First-principles data

| Compound | Space group | Functional | Remark | Result |
|---|---|---|---|---|
| Sn3S4Se2 | P3m1 | MACE-MPA-0+D3(BJ) (machine-learned potential) | - | Hill shear modulus 21.14 GPa; Young's modulus E in the Hill approximation 52.83 GPa; elastic stiffness c11 118.0 GPa; elastic stiffness c12 40.10 GPa; elastic stiffness c13 8.28 GPa; elastic stiffness c33 34.80 GPa |
| InBSb2 | P-4m2 | PET-MAD-S 1.6 (machine-learned potential) | - | Hill shear modulus 30.29 GPa; Young's modulus E in the Hill approximation 78.10 GPa; elastic stiffness c11 94.70 GPa; elastic stiffness c12 37.81 GPa; elastic stiffness c13 46.53 GPa; elastic stiffness c33 107.6 GPa |
| PbSn4CdSe6 | P2/m, No. 10 | PET-OMat-S (machine-learned potential) | - | Hill shear modulus 19.61 GPa; Young's modulus E in the Hill approximation 51.69 GPa; ν_H 0.318; longitudinal sound velocity v_l (polycrystalline) 3.397 km s⁻¹; aggregate shear-wave velocity V_S 1.755 km s⁻¹; θ_D from the mean sound velocity 193.6 K |
| RuNiIr | I4mm | SevenNet-0 (machine-learned potential) | - | Hill shear modulus 60.82 GPa; Young's modulus E in the Hill approximation 171.5 GPa; elastic stiffness c11 422.4 GPa; elastic stiffness c12 261.0 GPa; elastic stiffness c13 296.8 GPa; elastic stiffness c33 321.4 GPa |
| Ca2Sc3Se6 | C2/m, No. 12 | MACE-MPA-0 (machine-learned potential) | - | Hill shear modulus 32.60 GPa; Young's modulus E in the Hill approximation 79.00 GPa; ν_H 0.211; longitudinal sound velocity v_l (polycrystalline) 4.611 km s⁻¹; aggregate shear-wave velocity V_S 2.789 km s⁻¹; θ_D from the mean sound velocity 314.7 K |
| ZrPdHg2 | P4/mmm | PET-OMat-S (machine-learned potential) | - | Hill shear modulus 17.91 GPa; Young's modulus E in the Hill approximation 50.80 GPa; elastic stiffness c11 122.6 GPa; elastic stiffness c12 116.4 GPa; elastic stiffness c13 86.71 GPa; elastic stiffness c33 114.6 GPa |
| Sc3Rh2Pt | P4/mmm | PET-MAD-S 1.6 (machine-learned potential) | - | Hill shear modulus 49.01 GPa; Young's modulus E in the Hill approximation 130.8 GPa; elastic stiffness c11 183.8 GPa; elastic stiffness c12 102.5 GPa; elastic stiffness c13 108.2 GPa; elastic stiffness c33 176.6 GPa |
| RbK4AgO2Te | P4/mmm | PBEsol | - | Hill shear modulus 11.08 GPa; Young's modulus E in the Hill approximation 28.77 GPa; elastic stiffness c11 42.43 GPa; elastic stiffness c12 10.22 GPa; elastic stiffness c13 14.17 GPa; elastic stiffness c33 53.92 GPa |
| HgZn2In2O6 | R3m | MACE-MPA-0 (machine-learned potential) | doubtful: the cell is unstable against strain in DFT | Hill shear modulus 28.34 GPa; Young's modulus E in the Hill approximation 78.85 GPa; elastic stiffness c11 176.5 GPa; elastic stiffness c12 116.5 GPa; elastic stiffness c13 79.19 GPa; elastic stiffness c33 186.8 GPa |
| Ca2GaSe4 | P21/c, No. 14 | r2SCAN | - | Hill shear modulus 19.35 GPa; Young's modulus E in the Hill approximation 48.62 GPa; ν_H 0.256; longitudinal sound velocity v_l (polycrystalline) 3.724 km s⁻¹; aggregate shear-wave velocity V_S 2.132 km s⁻¹ |